When Hf substituting for Yb in YbAu2 (I4/mmm) (1 in 9) is calculated with r2SCAN (remark: doubtful), the energy of substitution is 0.7 eV. When Mg2InGa9 (P4/mmm) is calculated with r2SCAN, the ħω_p (intraband, unscreened) is 8.84 eV, the lowest principal unscreened plasma frequency is 8.22 eV, the lowest plasmon energy ħω_pl is 13.32 eV, the plasmonic figure of merit −ε′/ε″ at 633 nm is 2.4, the fraction of incident sunlight absorbed by an opaque specimen is 10 % and the T_vis of a 10 nm film is 10 %. When Ni3In (P6_3/mmc) (at a pressure of 4 GPa) is calculated with r2SCAN, the lattice parameter a is 5.245 Å, the c-axis lattice parameter is 4.159 Å, the crystal density is 9.751 g/cc, the mean distance to the closest neighbouring atom is 2.503 Å, the minimum first-shell distance around Ni is 2.463 Å and the maximum distance from Ni to its first-shell neighbors is 2.781 Å. Experiment gives Ni3In (Ni3Sn type, P63/mmc) at ambient pressure a = 5.32 Å. When amorphous Ge48Te34Se18 is calculated with r²SCAN+rVV10 (remark: a learned potential made the glass), the mass per unit volume is 5.243 g/cc, the tensile modulus is 27.570 GPa, the average CN is 2.933, the average distance between bonded atoms is 2.631 Å and the formation energy is -0.004 eV atom⁻¹. When rubidium tetrachlorocobaltate(II) (Pnma) is calculated with HSE06, the max. abs. magnetic moment per Co atom (within atomic spheres) is 2.58 μB. When Nb2CrB2 (P4/mbm) is calculated with r2SCAN, the modulus of rigidity (G) is 201 GPa, the tensile modulus is 482 GPa, the Poisson ratio (ν) is 0.20, the crystal density is 7.54 g/cc, the inverse volume compressibility is 268 GPa and the universal anisotropy factor AU is 0.07. When the (001) face of Ge3Se5 (Pmmn) is calculated with r2SCAN, the WF is 4.8 eV. We ran r2SCAN on Hf3Zr3IrSb2 (P-62m) and found that its mean imaginary dielectric constant ε₂ due to interband transitions at wavelengths of 800 to 2500 nm is 31. We ran r²SCAN+rVV10 on montroydite (mercury oxide) (Pnma) and found that its modulus of rigidity (G) is 15.8 GPa, its tensile modulus is 43.0 GPa, its Poisson ratio (ν) is 0.36, its crystal density is 11.2 g/cc, its inverse volume compressibility is 47.4 GPa and its universal anisotropy factor AU is 1.3. As measured, HgO (Pnma) has a density of 11.14 g/cm³ (298 K) and a bulk modulus of 44 GPa. When LaZr2 (Cmcm) is calculated with r2SCAN, the bulk modulus B is 57 GPa. We ran PET-OMAD-S (machine-learned potential) on Ge2ZnS2Te (P3m1) and found that its frequency of the lowest Γ-point optical mode (negative values denote imaginary frequencies) is 44.71 1/cm. We ran r2SCAN on TlBa7(BO3)6 (R-3) and found that its density of states at the Fermi energy including spin-orbit interaction is 0.37 per eV per atom.